Simulation summary

formula & symmetry & method & remark & result \\
\hline
monoclinic SBr$_2$ & P2$_1$, #4 & rev-vdW-DF2 & - & total spin moment 0.00 μB per formula unit \\
TiAlSi & P4/nmm & DFT-r2SCAN & - & net magnetic moment 0.00 μB per formula unit \\
trigonal RbTlLiMnH$_6$ & P3m1, #156 & rSCAN & another spin order may be lower & net magnetic moment 2.0 μB/formula unit \\
monoclinic NaPdZr$_2$F$_{11}$ & C2/m, #12 & DFT-r2SCAN & - & net magnetic moment 2.00 μB/formula unit \\
monoclinic Mn$_6$AlGe & C2/m, #12 & DFT-r2SCAN & - & magnetic moment 0.00 μB per formula unit \\
rhombohedral PdTe$_3$ & R-3m, #166 & r2SCAN+rVV10 & - & total magnetic moment per formula unit 0.00 μB \\
pyrite-type NiS2 & Pa-3 & revPBE+D3 & D3 may have made this false; in its own antiferromagnetic order & magnetic moment 0.00 μB/formula unit \\
rhombohedral VW$_4$Se$_{10}$ & R3m, #160 & r2SCAN+rVV10 & - & total spin moment 0.99 μB/formula unit \\
sulvanite-type Cu$_3$NbTe$_4$ & - & r2SCANh & - & total spin moment 0.00 μB/formula unit \\
RuGaH6 & R-3 & DFT-HSE06 & doubtful: it relaxed to a cell whose proportions differ from the given one's by over 8%; another spin order may be lower & total magnetic moment 1.00 μB/formula unit \\
hexagonal YPdIn & P-62m, #189 & DFT-r2SCAN & - & total spin moment 0.00 μB per formula unit \\
LaCu2PuO2Te2 & P4mm & DFT-r2SCAN & - & magnetic moment 0.00 μB per formula unit \\